{"compound": "ordered Hg0.5Cd0.5Te", "space_group": "P-4m2, #115", "system": "tellurium vacancy migration, ion charge: -2, path: the easiest", "method": "r2SCAN+rVV10 on a learned potential's paths", "migration barrier [eV]": 0.89}
{"compound": "AlAs", "system": "S migration by the interstitial mechanism, zinc-blende, charge 0", "method": "RPA+ on r2SCAN's orbitals", "migration barrier (in all three dimensions) [eV]": 0.90}
{"compound": "zircon-type ZrSiO4", "system": "migration of the ruthenium interstitial, q = +2", "method": "DFT-HSE06", "remark": "At the highest saddle the closed shell isn't the lowest electronic state; If the spin changes on the way, to 2 unpaired electrons, the barrier in r2SCAN could be as low as 1.82 eV; If the spin changes on the way, to 2 unpaired electrons, the barrier in HSE06 could be as low as 1.93 eV", "migration barrier (along [0 0 1]) [eV]": 2.09}
{"compound": "fluorite-type calcium difluoride", "system": "migration of the nickel interstitial, q = +2, unpaired electrons: 2", "method": "DFT-r2SCAN", "remark": "this method missed its lab check", "migration barrier (in all three dimensions) [eV]": 2.10}
{"compound": "zinc-blende cadmium(II) telluride", "system": "migration of the palladium interstitial, q = 0", "method": "DFT-r2SCAN", "migration barrier (in all three dimensions) [eV]": 0.31}
{"compound": "hexagonal lanthanum sesquioxide", "system": "oxygen vacancy migration, q = +2", "method": "RPA+ on r2SCAN's orbitals", "remark": "not checked against measurements", "migration barrier (one hop, over the second shortest distance, 3.14 Å) [eV]": 0.57}
{"compound": "diamond-cubic elemental silicon", "system": "vacancy-mediated aluminum diffusion on the silicon sublattice, q = 0, unpaired electrons: 1", "method": "DFT-HSE06", "migration barrier (in all three dimensions) [eV]": 1.68}
{"compound": "post-perovskite calcium iridate", "system": "migration of the calcium interstitial, path: the easiest", "method": "r2SCAN on a learned potential's paths", "migration barrier [eV]": 1.07}
{"compound": "polar orthorhombic hafnium(IV) oxide", "system": "migration of the nickel interstitial, q = 0", "method": "DFT-HSE06", "migration barrier (along [0 0 1]) [eV]": 0.93}
{"compound": "zinc-blende gallium(III) antimonide", "system": "migration of the carbon interstitial, q = 0", "method": "RPA+ on HSE06's orbitals", "migration barrier (in all three dimensions) [eV]": 0.41}
{"compound": "4H-carborundum", "system": "migration of the zinc interstitial, q = +2", "method": "RPA+ on r2SCAN's orbitals", "remark": "this method missed its lab check", "migration barrier (within the (0 0 1) plane) [eV]": 1.48}
{"compound": "bixbyite yttrium sesquioxide", "system": "vacancy-mediated nitrogen diffusion on the oxygen sublattice, q = +1", "method": "DFT-r2SCAN", "migration barrier (in all three dimensions) [eV]": 1.46, "top of the highest hop in which the guest moves [eV]": 1.22}
{"compound": "rutile-type ruthenia", "system": "oxygen vacancy migration, path: the easiest", "method": "r2SCAN on a learned potential's paths", "migration barrier [eV]": 1.69}
{"compound": "HfZrO4", "system": "Li migration by the interstitial mechanism, ordered ferroelectric, charge +1", "method": "RPA+ on r2SCAN's orbitals", "remark": "this method missed its lab check", "migration barrier (along [1 0 0]) [eV]": 1.17}
{"compound": "W5Si3", "space_group": "I4/mcm", "system": "W migration by the vacancy mechanism, path: the easiest", "method": "r2SCAN on a learned potential's paths", "migration barrier [eV]": 2.94}
{"compound": "zinc-blende boron monoarsenide", "system": "migration of the argon interstitial, q = 0", "method": "DFT-HSE06", "remark": "this method missed its lab check", "migration barrier (in all three dimensions) [eV]": 1.79}